Calculated properties

optB86b-vdW run on SiNF in Pca21 finished: total magnetic moment = 0.00 μB/formula unit
r2SCAN meta-GGA run on Mn2Co4Ga in R-3m (remark: the magnetic order is undecided) finished: M_tot = 11.40 μB per formula unit
r2SCAN meta-GGA run on monoclinic WO2 finished: total magnetic moment = 0.00 μB per formula unit
DFT (PBEsol) run on V7CrC4O4 in Cm (remark: another spin order may be lower) finished: net moment per formula unit = 1.12 μB
r2SCAN meta-GGA run on TiNi6Si in Fm-3m finished: net moment = 0.00 μB/formula unit
r2SCAN meta-GGA run on Ba16GdSc15O40 in Pm (remark: the magnetic order is undecided) finished: magnetic moment = 7.00 μB/formula unit
LAK run on scheelite-type YCrO4 (remark: the magnetic order is undecided) finished: net magnetic moment = 0.00 μB per formula unit
r2SCAN+rVV10 run on IrPt4Cu9Ga2 in P4/mmm finished: total magnetic moment per formula unit = 0.00 μB
r2SCAN meta-GGA run on Ge3Mo4N3 in P63/mcm finished: total spin moment = 0.00 μB/formula unit
HSE06 hybrid DFT run on Mg2HgI6 in P-1 finished: net magnetic moment = 0.00 μB per formula unit
r2SCAN meta-GGA run on Y2MnCo3Ge4 in P-4m2 finished: magnetic moment = 0.00 μB per formula unit
r2SCAN meta-GGA run on Zn4OF6 in P42/nmc finished: net moment per formula unit = 0.00 μB